- PtNi7 (P-6m2): DFT-HSE06 (remark: doubtful: the cell isn't fully relaxed) calculated bandgap 0.00 eV
- ZnCuLa (P-6m2, hexagonal): DFT-r2SCAN ε″ (interband, 0.5 eV) 83, ε″ (interband, 0.75 eV) 56, ε″ (interband, 1 eV) 48, ε″ (interband, 1.25 eV) 36, ε″ (interband, 1.5 eV) 26, ε″ (interband, 2 eV) 9.9
- HfBaSe3 (C2/c, monoclinic): r²SCAN+rVV10 shifted to the HSE06 gap refractive index in the long-wavelength limit 3.14, clamped-ion dielectric permittivity ε(∞) 9.87, n(589 nm) 2.50, optical birefringence (λ → ∞) 0.530, refractive-index anisotropy at 589 nm 1.115, direct absorption onset at α = 1 μm⁻¹ 0.57 eV
- MgCd3S3Se (P3m1), at 2 GPa: HSE03 softest optical mode frequency at q = 0 (negative if unstable) 31.96 cm⁻¹
- VCa2N3 (Cmc2_1, orthorhombic): DFT-r2SCAN E above hull 50 meV/atom, cohesive energy 5.23 eV per atom, ρ_calc 3.19 g/cm3
- InHg2AgS4(101) (I-42m, tetragonal), terminated by a half-occupied layer of Ag, with S beneath: r²SCAN+rVV10 change in distance of the outermost Ag atoms from the slab midplane on relaxation -1.04 angstrom
- anatase TiO2, N(O)-F(O): DFT-HSE06 (remark: F_O–N_O(+6) has rearranged away from the named sites; F_O–N_O(+6) may not be converged) metastable (7+/6+) charge transition level above the VBM 0.36 eV, metastable (7+/6+) charge transition level below the CBM 3.29 eV, metastable (6+/5+) charge transition level above the VBM 2.21 eV, metastable (6+/5+) charge transition level below the CBM 1.44 eV
- double perovskite Ba2ScTaO6 (Fm-3m), O vacancy: r²SCAN with HSE06 band edges (remark: further charges may be stable) (2+/+) charge transition level above the VBM 3.24 eV, (2+/+) charge transition level below the CBM 1.42 eV, (+/0) charge transition level above the VBM 4.16 eV, donor ionization energy (+/0) 0.50 eV
- Sn5Au7 (P-1, triclinic): DFT-r2SCAN Au 5d electron count per atom (filled states) 9.7, centre of gravity of the occupied Au 5d states with respect to the Fermi energy -4.71 eV, Sn 5s electron count per atom (filled states) 1.7, centre of gravity of the occupied Sn 5s states with respect to the Fermi energy -6.98 eV, Sn 5p electron count per atom (filled states) 2.5, centre of gravity of the occupied Sn 5p states with respect to the Fermi energy -3.61 eV
- Na3AgO2 (001) (Ibam) grown on CaTiO3 (010) (Pnma): r²SCAN+rVV10 work of separation W_sep 1.68 J m⁻², minimum interfacial distance 2.07 angstrom, potential step due to the interface dipole -4.25 eV
- spinel Al2HgSe4: DFT-r2SCAN average Hg Bader charge 0.44 e, average Al Bader charge 2.22 e, average Se Bader charge -1.22 e
- Pd3MnSb (P4/mmm, tetragonal), recoil-free γ-ray resonance absorption by antimony-121: DFT-r2SCAN mean isomer shift δ with respect to InSb 1.46 mm/s
- BP (110) (F-43m) grown on ZnWO4 (010) (P2/c): r²SCAN+rVV10 work of separation W_sep 0.645 J m⁻², minimum interfacial distance 1.46 angstrom, potential step due to the interface dipole 0.815 eV
- Sr3Co2NbO9 (C2): r²SCAN+U second-order elastic constant C11 264 GPa, second-order elastic constant C12 80.0 GPa, second-order elastic constant C13 79.9 GPa, second-order elastic constant C22 257 GPa, second-order elastic constant C23 81.4 GPa, second-order elastic constant C33 276 GPa
- IrRhLa2Ge4 (Amm2, orthorhombic): DFT-r2SCAN lightness in the CIE L*a*b* color space 73, a* 1, CIELAB b* 5, CIELAB chroma C* 5
- CuNiLaSi2(100) (I-4m2, tetragonal), 8.2 Å film: AM05 calculated bandgap 0.00 eV
- P63/mmc Lu(10-10) on P-6m2 WC(11-20), fit 4: r²SCAN+rVV10 work of separation W_sep 3.92 J m⁻², minimum interfacial distance 2.15 angstrom, work function of the film minus that of the substrate -1.12 eV
- amorphous gallium zinc indium tin oxide (Ga0.66Zn0.18In0.08Sn0.08O1.45): r²SCAN with HSE06's shift (remark: a learned potential made the glass) n at 633 nm 1.949
- Cr4SbSe8 (R-3m, rhombohedral): DFT-r2SCAN magnetization 0.43 T, Fermi-level spin polarization 89 %
- PtSrAs (P6_3/mmc, hexagonal): PBEsol + SOC highest phonon energy ħω_max 29 meV
- TbSeO3Cl(010) (Pnma, orthorhombic), 7.0 Å film: DFT-PBEsol surface ionization energy 5.25 eV
- MgSiO3 (Pbca, orthorhombic), Si(Mg), site 8c at 0.14 0.12 0.15, in the growth that favours it most: r²SCAN with HSE06 band edges (remark: further charges may be stable) formation energy in the +2 charge state with the Fermi level at the valence band maximum -5.62 eV, formation energy in the 0 charge state with the Fermi level at the valence band maximum 4.15 eV
- AgGaTe2 (P3m1), on the lattice of InGaTe2: rVV10 softest optical mode frequency at q = 0 (negative if unstable) -37.46 cm⁻¹
- Zn3MnTe4 (P-43m): r²SCAN+rVV10 shear modulus of elasticity 20.5 GPa, elastic modulus 54.0 GPa, Poisson's ratio 0.32, ρ_calc 5.47 g/cm3, bulk modulus of elasticity 49.2 GPa, universal anisotropy index A^U 0.67
- Si2TeSe3 (Cm, monoclinic): r²SCAN and r²SCAN+rVV10 (remark: signs depend on the cell's orientation) electro-optic tensor element r62 0.05 pm/V, electro-optic tensor element r21 0.03 pm/V, electro-optic tensor element r13 0.03 pm/V, electro-optic tensor element r42 0.03 pm/V
- MgMnSb2S4Br2 (C2/m): r²SCAN+rVV10 max. atomic-sphere spin moment ms 4.30 μB
- Nb4YbSr2O8Te (P2_1/m, monoclinic), temperature: 300: DFT-r2SCAN lattice thermal conductivity along the most conductive direction at 300 K (BTE, r2SCAN) 11.70 W/m·K, isotropic average of the lattice thermal conductivity tensor at 300 K without isotopic disorder (phonon Boltzmann equation, r2SCAN meta-GGA) 8.37 W/m·K, 4ph scattering rate Γ_4ph normalised by the total rate for heat-carrying modes at 300 K (BTE with r2SCAN force constants) 4.8 %, phonon MFP at 50% of cumulative κL at 300 K from the Boltzmann transport equation with r2SCAN 18.8 nm, r2SCAN phonon thermal conductivity in the a direction at 300 K from Boltzmann transport theory 11.70 W/m·K, κph(300 K) parallel to b from the Peierls–Boltzmann equation at the r²SCAN level 11.36 W/m·K
- RhGaCa2O5 (Cmc2_1, orthorhombic): DFT-r2SCAN largest component of the Pockels tensor 1.06 pm/V, largest product of the cubed refractive index and the Pockels coefficient 9.17 pm/V, highest n³r normalized by the relative permittivity in the field direction 0.70 pm/V
- Hg3Er(0001) (P6_3/mmc, hexagonal), Hg3Er-terminated, with Hg3Er beneath: DFT-r2SCAN change in distance of the outermost Er atoms from the slab midplane on relaxation -0.19 angstrom, change in distance of the outermost Hg atoms from the slab midplane on relaxation 0.16 angstrom
- cinnabar (HgS): rev-vdW-DF2 softest optical mode frequency at q = 0 (negative if unstable) 36.14 cm⁻¹
- LiGeSe2 (P-1, triclinic), Sb(Se), site 2i at 0.29 0.78 0.4: r²SCAN with HSE06 band edges (remark: further charges may be stable) zero-phonon line for hole capture in charge state -1 1.12 eV, structural relaxation energy after a defect of charge -1 captures a hole 0.35 eV, mean phonon energy Eph for capture of a hole by the -1 charge state 27 meV, Huang–Rhys factor (lower bound) for hole capture in the -1 charge state 13.0, classical activation energy for non-radiative capture of a hole by the defect with charge -1 0.43 eV, peak photon energy emitted if hole capture by the -1 charge state is radiative 0.78 eV
- GeSi4S6 (F-43m, cubic), carriers: both: PBEsol, with HSE06's band energies hole mobility along the highest-mobility axis (full matrix elements) 8 cm²/(V s), product of the hole mobility and the 3/2 power of the relative DOS effective mass 51 cm²/(V s), τm (holes) 11 fs, magnitude of the Seebeck coefficient at a hole concentration of 10¹⁸ cm⁻³ in that model 600 uV/K, percentage of hole resistivity due to acoustic phonon scattering (rounded to the nearest 5%) 10 %, density of states effective mass m*d of holes from HSE06 bands 3.48 mₑ